compound & symmetry & theory & calculated band gap [eV] \\
\hline
Pt2RhIn & P4/mmm & r2SCAN & 0.00 \\